DFT results

PrCu3Fe4O12 (space group Im-3), at 300 K by r²SCAN+U => lattice thermal conductivity without isotope scattering 12 W/m·K, isochoric volumetric heat capacity 3.12 MJ/(m³ K), specific-heat-weighted anharmonic phonon linewidth in percent of frequency 1.4, 100 × F_cubic/F_harmonic at classical thermal displacements 14